DFT results

Task: estimate the PBEsol result for a neutral B interstitial in MoCrPt14 [P4/mmm] (32-atom cell).
Answer: DOS near EF (about ±0.4 eV) 1.024 states/eV per atom, spin polarisation near the Fermi level 16.64 %, total magnetization of the cell 4.37 Bohr magnetons and maximum site-projected spin moment 2.464 Bohr magnetons

Q: What does r2SCAN+SOC give for hexagonal Ti₆VSb₂ [P6̄2m, hexagonal]?
A: The DOS near EF (about ±0.4 eV) is 0.958 states/eV per atom.

Q: What does MS-PBEl give for a neutral Y-on-Te antisite in YAsTe [P4/nmm] (48-atom cell) (remark: doubtful: the cells may differ in a second way, such as a distortion that only some of them made, so their differences needn't come from the stated change)?
A: The DOS near EF (about ±0.4 eV) is 0.210 states/eV per atom.

Task: estimate the r2SCAN result for a Fe substitutional on Pd in tetragonal Y₂PdAu₃Al₄ [P4̄m2, tetragonal] (1 in every 4 substituted).
Answer: DOS near EF (about ±0.4 eV) 0.458 states/eV per atom, spin polarisation near the Fermi level -3.60 %, total magnetization of the cell 2.443 Bohr magnetons and maximum site-projected spin moment 2.705 Bohr magnetons

Task: estimate the PBEsol result for tetragonal Mn₃Pb [P4mm, tetragonal].
Answer: DOS near EF (about ±0.4 eV) 0.925 states/eV per atom, arithmetic mean of the Voigt and Reuss shear moduli 57.09 GPa, aggregate Young's modulus Y (VRH) 145.4 GPa, C11 154.3 GPa, C12 93.07 GPa and C13 81.21 GPa

Q: What does mBEEF give for cubic SbSe₂ [Pa3̄, cubic]?
A: The DOS near EF (about ±0.4 eV) is 0.820 states/eV per atom.

Q: What does LDA give for cattierite (cobalt disulfide)?
A: The DOS near EF (about ±0.4 eV) is 0.661 states/eV per atom, the spin polarisation near the Fermi level is 12.33 % and the maximum site-projected spin moment is 0.798 Bohr magnetons.
Experiment gives CoS2 (Pa-3) an ordered moment of 0.9 μB (pyrite type, for Co, neutron diffraction and NMR).

Task: estimate the HSEsol result for orthorhombic ZrTiPt₂Si₄ [Amm2, orthorhombic] (1/1 SL).
Answer: DOS near EF (about ±0.4 eV) 0.208 states/eV per atom

Q: What does r2SCAN give for cubic CaLaLiIn [P4̄3m, cubic]?
A: The DOS near EF (about ±0.4 eV) is 0.758 states/eV per atom and the relative energy vs. F4̄3m ordering is 29.20 meV/atom.

Task: estimate the HSE06 result for hexagonal tungsten carbide.
Answer: DOS near EF (about ±0.4 eV) 0.095 states/eV per atom

Q: What does rSCAN give for orthorhombic Zr₂CoNi₂PdGe₃ [Amm2, orthorhombic]?
A: The DOS near EF (about ±0.4 eV) is 0.629 states/eV per atom.

Q: What does HSE12+SOC give for Ti6HfNb2In3 [Cmmm] (-1.2% biaxial strain in the (001) plane)?
A: The DOS near EF (about ±0.4 eV) is 0.611 states/eV per atom, the total energy per atom referenced to zero strain is 2.893 meV/atom and the average in-plane stress (σxx + σyy)/2 (tensile > 0) is -2.078 GPa.